Simulation summary

r2SCAN+rVV10 run on KAgClF in P63mc finished: formation energy relative to the convex hull = 73 meV/atom, cohesive energy (E_coh) = 3.32 eV atom⁻¹, mass density = 3.75 g/cm³
r2SCAN+rVV10 run on C₁₁H₁₀BrF₃N₂O₃S in P1̄, triclinic finished: formation energy relative to the convex hull = 330 meV/atom, cohesive energy (E_coh) = 4.71 eV atom⁻¹, mass density = 1.88 g/cm³
r2SCAN+U+rVV10 run on ordered Rb₀.₅Na₀.₅NiCl₄ in R3̄, rhombohedral finished: formation energy relative to the convex hull = 177 meV/atom, mass density = 2.73 g/cm³
r2SCAN meta-GGA run on Cs₂Cu₂HfS₄ in C2/m, monoclinic finished: formation energy relative to the convex hull = 35 meV/atom, cohesive energy (E_coh) = 4.30 eV atom⁻¹, mass density = 5.55 g/cm³, SOC-corrected formation energy = -1.258 eV atom⁻¹
r2SCAN+rVV10 run on C6H9N3OS in P21/c finished: formation energy relative to the convex hull = 190 meV/atom, cohesive energy (E_coh) = 4.55 eV atom⁻¹, mass density = 1.51 g/cm³
r2SCAN+U run on Na₂MnPd₂O₆ in C2/m, monoclinic finished: formation energy relative to the convex hull = 107 meV/atom, mass density = 5.13 g/cm³
r2SCAN+rVV10 run on MgHfCl₆ in P3̄1c, trigonal finished: formation energy relative to the convex hull = 0.0 meV/atom, cohesive energy (E_coh) = 4.26 eV atom⁻¹, mass density = 3.43 g/cm³, SOC-corrected formation energy = -2.207 eV atom⁻¹
r2SCAN meta-GGA run on La₂Fe₂O₃S₂ in I4/mmm, tetragonal finished: formation energy relative to the convex hull = 30 meV/atom, cohesive energy (E_coh) = 5.85 eV atom⁻¹, mass density = 5.70 g/cm³